BiAuO2 in C2/c by Meep, on r2SCAN with the gap of HSE06 → efficiency of a flat lens's zone at 633 nm 47.2 %